r²SCAN+rVV10 run on Fe2Si3 (space group P4/mmm, tetragonal) finished: net moment = 0.00 μB/formula unit
DFT (r2SCAN) run on ZnRe2N4 (space group Pnnm) finished: total spin moment = 0.00 μB per formula unit